Simulation summary

DFT-r2SCAN gives CuTiHf2 (P4/mmm, no. 123) an unscreened Drude plasma energy of 3.36 eV, a minimum Drude plasma frequency over polarization directions of 2.79 eV, a lowest plasmon excitation energy of 17.45 eV, a plasmonic quality factor −ε1/ε2 at 633 nm of 0.43, a solar absorptance of an opaque sample of 38 % and a light transmittance τv of a 10 nm layer of 24 %.
DFT-r2SCAN predicts that TaW (Cm) has an unscreened Drude plasma energy of 6.57 eV, a minimum Drude plasma frequency over polarization directions of 5.48 eV, a solar absorptance of an opaque sample of 37 %, a light transmittance τv of a 10 nm layer of 21 % and a mean imaginary dielectric constant ε₂ due to interband transitions at wavelengths of 800 to 2500 nm of 30.
DFT-r2SCAN predicts that Rh2LaAs (Cmcm, no. 63) has an unscreened Drude plasma energy of 3.10 eV, a minimum Drude plasma frequency over polarization directions of 2.52 eV, a lowest plasmon excitation energy of 12.28 eV, a solar absorptance of an opaque sample of 47 %, a light transmittance τv of a 10 nm layer of 24 % and a hyperbolic spectral bandwidth Δ(ħω) of 0.00 eV.
DFT-r2SCAN predicts that Au6ZnSn (C2/m) has an unscreened Drude plasma energy of 7.23 eV, a minimum Drude plasma frequency over polarization directions of 6.72 eV, a plasmonic quality factor −ε1/ε2 at 633 nm of 1.3, a solar absorptance of an opaque sample of 23 %, a light transmittance τv of a 10 nm layer of 31 % and a hyperbolic spectral bandwidth Δ(ħω) of 0.00 eV.
DFT-r2SCAN predicts that Bi2Zr3Hf (Cmmm, no. 65) has an unscreened Drude plasma energy of 3.14 eV, a minimum Drude plasma frequency over polarization directions of 2.59 eV, a lowest plasmon excitation energy of 17.35 eV, a plasmonic quality factor −ε1/ε2 at 633 nm of 0.02, a solar absorptance of an opaque sample of 44 % and a light transmittance τv of a 10 nm layer of 24 %.
DFT-r2SCAN gives RuCu3Zn4 (P4/mmm) an unscreened Drude plasma energy of 4.88 eV, a minimum Drude plasma frequency over polarization directions of 4.73 eV, a lowest plasmon excitation energy of 13.99 eV, a plasmonic quality factor −ε1/ε2 at 633 nm of 0.23, a solar absorptance of an opaque sample of 36 % and a light transmittance τv of a 10 nm layer of 22 %.
DFT-r2SCAN gives RhNi3La2Sb4 (P-4m2, no. 115) an unscreened Drude plasma energy of 3.48 eV, a minimum Drude plasma frequency over polarization directions of 2.73 eV, a lowest plasmon excitation energy of 14.92 eV, a solar absorptance of an opaque sample of 46 %, a light transmittance τv of a 10 nm layer of 30 % and a hyperbolic spectral bandwidth Δ(ħω) of 0.00 eV.
DFT-r2SCAN gives Ir2Rh3Mg (C2/m, no. 12) an unscreened Drude plasma energy of 5.21 eV, a minimum Drude plasma frequency over polarization directions of 3.03 eV, a plasmonic quality factor −ε1/ε2 at 633 nm of 0.56, a solar absorptance of an opaque sample of 25 %, a light transmittance τv of a 10 nm layer of 12 % and a hyperbolic spectral bandwidth Δ(ħω) of 0.00 eV.